First-principles data

* EuAcMg2 (space group P4/mmm): r²SCAN avg. Bader charge (Eu) 0.87 e, avg. Bader charge (Ac) 0.59 e, avg. Bader charge (Mg) -0.73 e
* K2LaO6Pu (space group Fm-3m): r2SCAN+U avg. Bader charge (K) 0.87 e, avg. Bader charge (La) 2.17 e, avg. Bader charge (Pu) 2.77 e, avg. Bader charge (O) -1.11 e
* As2Ba5O2 (space group Fmmm): r2SCAN+rVV10 avg. Bader charge (Ba) 1.35 e, avg. Bader charge (As) -1.91 e, avg. Bader charge (O) -1.47 e
* Au2Cu2Pd2Pt (space group C2/m): r²SCAN avg. Bader charge (Pd) -0.02 e, avg. Bader charge (Pt) -0.32 e, avg. Bader charge (Cu) 0.38 e, avg. Bader charge (Au) -0.20 e
* C3Na4O11U (space group Cc): r²SCAN avg. Bader charge (Na) 0.90 e, avg. Bader charge (U) 3.02 e, avg. Bader charge (C) 2.36 e, avg. Bader charge (O) -1.25 e
* CaGaGeRh3 (space group P-6m2): r²SCAN avg. Bader charge (Ca) 1.45 e, avg. Bader charge (Rh) -0.68 e, avg. Bader charge (Ga) 0.36 e, avg. Bader charge (Ge) 0.23 e
* MnCu6Ga2 (space group C2/m): r²SCAN avg. Bader charge (Mn) 0.67 e, avg. Bader charge (Cu) -0.17 e, avg. Bader charge (Ga) 0.18 e
* Ag6CaMg5 (space group Immm): r²SCAN avg. Bader charge (Ca) 1.34 e, avg. Bader charge (Mg) 1.52 e, avg. Bader charge (Ag) -1.49 e
* Al2FeHf2Ir2Mg (space group P-4m2): r²SCAN avg. Bader charge (Mg) 1.54 e, avg. Bader charge (Hf) 1.47 e, avg. Bader charge (Fe) -0.41 e, avg. Bader charge (Ir) -3.44 e, avg. Bader charge (Al) 1.40 e
* NaLi2TcO4 (space group I-42m): r²SCAN avg. Bader charge (Na) 0.88 e, avg. Bader charge (Li) 0.90 e, avg. Bader charge (Tc) 2.14 e, avg. Bader charge (O) -1.20 e